* Ge3S2Cl2 (C2/m): r²SCAN+rVV10 energy above hull 75 meV/atom, cohesive energy 3.50 eV/atom, density 3.68 g/cm³
* HfTiS4 (C2/m): r²SCAN+rVV10 energy above hull 18 meV/atom, cohesive energy 5.63 eV/atom, density 4.70 g/cm³, formation energy with spin-orbit coupling -1.642 eV/atom
* manganese(II) selenate (MnSeO4) (Cmcm): r²SCAN+U energy above hull 60 meV/atom, density 4.14 g/cm³ [measured: density = 4.311 g/cm³ (α, NiSO4 type, X-ray density)]
* C10H12N2O2 (P2_1): r²SCAN+rVV10 energy above hull 227 meV/atom, cohesive energy 4.79 eV/atom, density 1.47 g/cm³
* NpI4Cl (I4/m): r²SCAN+rVV10 energy above hull 157 meV/atom, cohesive energy 3.03 eV/atom, density 5.28 g/cm³, formation energy with spin-orbit coupling -1.044 eV/atom
* KBCl4 (P21/m): r²SCAN+rVV10 energy above hull 12 meV/atom, cohesive energy 3.66 eV/atom, density 2.01 g/cm³
* CaAtCl (C2/m): r²SCAN+rVV10 energy above hull 24 meV/atom, density 4.45 g/cm³, formation energy with spin-orbit coupling -2.095 eV/atom
* C7H5Cl3O (P2_1/c): r²SCAN+rVV10 energy above hull 279 meV/atom, cohesive energy 4.71 eV/atom, density 1.77 g/cm³
* K2GeSeS2 (C2/m): r²SCAN+rVV10 energy above hull 0.0 meV/atom, cohesive energy 3.54 eV/atom, density 2.86 g/cm³
* Ba3CaBi6Se13 (P2_1/m): r²SCAN+rVV10 energy above hull 0.0 meV/atom, cohesive energy 3.74 eV/atom, density 6.63 g/cm³, formation energy with spin-orbit coupling -1.093 eV/atom
* Cs3U2Ge2O11 (P21/c): r²SCAN+U energy above hull 0.0 meV/atom, density 5.74 g/cm³
* Ca2Co2O5 (P2/c): r²SCAN+U energy above hull 61 meV/atom, density 4.23 g/cm³
* La5O2NS4 (C2/m): DFT (r2SCAN) energy above hull 3 meV/atom, cohesive energy 6.30 eV/atom, density 5.41 g/cm³
* Rb2BaO2 (P2_1/c): r²SCAN+rVV10 energy above hull 33 meV/atom, cohesive energy 3.69 eV/atom, density 4.51 g/cm³
* C12H15N3O (P-1): r²SCAN+rVV10 energy above hull 154 meV/atom, cohesive energy 4.80 eV/atom, density 1.36 g/cm³
* Mg6Bi2AsN (Fm-3m): DFT (r2SCAN) energy above hull 65 meV/atom, cohesive energy 2.79 eV/atom, density 5.27 g/cm³, formation energy with spin-orbit coupling -0.526 eV/atom
* Sr3W2O9 (C2/c): DFT (r2SCAN) energy above hull 20 meV/atom, cohesive energy 6.27 eV/atom, density 7.10 g/cm³, formation energy with spin-orbit coupling -2.908 eV/atom
* PuSeBr (Pmmn): r²SCAN+rVV10 energy above hull 50 meV/atom, cohesive energy 4.51 eV/atom, density 6.92 g/cm³, formation energy with spin-orbit coupling -1.853 eV/atom
* dilead trioxide (Pb2O3) (P2_1/c): DFT (r2SCAN) energy above hull 9 meV/atom, cohesive energy 3.93 eV/atom, density 9.82 g/cm³, formation energy with spin-orbit coupling -0.989 eV/atom [measured: density = 10.05 g/cm³ (298 K), formation enthalpy = -1.019 eV/atom (298 K)]
* yttrium oxyorthosilicate (Y2SiO5) (Pnma): DFT (r2SCAN) energy above hull 80 meV/atom, cohesive energy 6.96 eV/atom, density 4.80 g/cm³ [measured: Y2SiO5 (C2/c): density = 4.44 g/cm³ (single crystal, X-ray density, X-ray diffraction)]
* Tl2BaSnSe4 (I-42m): r²SCAN+rVV10 energy above hull 12 meV/atom, cohesive energy 3.62 eV/atom, density 6.77 g/cm³, formation energy with spin-orbit coupling -0.935 eV/atom
* C16H16CaO5S (Cmc2_1): r²SCAN+rVV10 energy above hull 155 meV/atom, cohesive energy 5.05 eV/atom, density 1.51 g/cm³
* Ra2YO3Cl (P4/nmm): DFT (r2SCAN) energy above hull 0.0 meV/atom, cohesive energy 5.58 eV/atom, density 6.85 g/cm³, formation energy with spin-orbit coupling -3.165 eV/atom
* Cs2CaHgCl6 (Fm-3m): r²SCAN+rVV10 energy above hull 15 meV/atom, cohesive energy 3.32 eV/atom, density 3.95 g/cm³, formation energy with spin-orbit coupling -2.078 eV/atom